Computed values

r²SCAN predicts that Fe7 Mn6 (R-3m) has a compression modulus of 117 GPa.
r²SCAN predicts that Ac1 B1 Ge1 O5 (P3121) has an energy above the hull (EAH) of 0.0 meV atom⁻¹, a cohesive energy of the solid of 6.27 eV per atom, a mass density of 6.32 g/cm^3 and a SOC-corrected formation energy of -2.796 eV per atom.